Calculated properties

Compound, Space group, Functional, Remark, Result
VCd, "P2_1/m, No. 11", DFT-r2SCAN, another spin order may be lower, total magnetization 0.50 μB per formula unit
YCo2NiGa4, "R-3m, No. 166", DFT-r2SCAN, -, net magnetic moment 0.00 μB per formula unit
Ga2GeO5, "Pnnm, No. 58", DFT-r2SCAN, -, total magnetic moment 0.00 μB/formula unit
Ti4Mo2TcCu, "P4/mmm, No. 123", DFT-PBE, -, total spin moment 0.00 μB/formula unit
Ca3Th2PuAs6, "C2/m, No. 12", r2SCAN+rVV10, -, net magnetic moment 0.00 μB/formula unit
Th3SeS2, P-3m1, DFT-r2SCAN, -, total magnetic moment 0.00 μB/formula unit
AuBe5-type ZrNi5, "F-43m, No. 216", RPBE, -, net moment per formula unit 0.76 μB
MoBe3, "Pm-3m, No. 221", DFT-r2SCAN, -, total magnetization 0.00 μB per formula unit
CuVF6, "P-1, No. 2", DFT-r2SCAN, -, total magnetization 0.00 μB per formula unit
TiNi4, "R-3m, No. 166", mBEEF, another spin order may be lower, net moment 2.01 μB/formula unit
Li2BeSe2, "I-42d, No. 122", r2SCAN+rVV10, -, magnetic moment per formula unit 0.00 μB
Fe3CuPtNi7, "Pmmm, No. 47", r2SCAN+rVV10, another spin order may be lower, magnetic moment 14.98 μB/formula unit
La7Ag8RhO16, "R-3m, No. 166", B3LYP, -, magnetic moment per formula unit 0.00 μB
D019 ZrNi3, "P6_3/mmc, No. 194", DFT-r2SCAN, -, total magnetic moment per formula unit 0.00 μ_B
W3CrSi2C6, "P3m1, No. 156", DFT-HSE06, another spin order may be lower, total magnetic moment 2.50 μB/formula unit
α-LiNH2, I-4, DFT-r2SCAN, -, net moment 0.00 μB/formula unit
MoPt2Se6, "C2/m, No. 12", r2SCAN+rVV10, another spin order may be lower, magnetic moment 2.16 μB/formula unit
Ni2Si3, "P-3m1, No. 164", DFT-r2SCAN, -, net magnetic moment 0.00 μB per formula unit
CeCoSb2, "P4/nmm, No. 129", TASK, doubtful, magnetic moment 0.69 μB per formula unit
Ti4V2Ga2Ge4C3, "Cmc2_1, No. 36", DFT-r2SCAN, -, net magnetic moment 0.00 μB/formula unit
Se8S, "C2, No. 5", DFT-r2SCAN, -, magnetic moment 0.00 μB per formula unit
Cu6BeSe2, "P-4m2, No. 115", DFT-PBEsol, -, magnetic moment 0.00 μB per formula unit
TiFeNiPt, "Pmmm, No. 47", DFT-r2SCAN, -, total spin moment per formula unit 1.9 μB
Sc4HfTiIn6, I4/mmm, DFT-HSE06, another spin order may be lower, net moment 0.87 μB/formula unit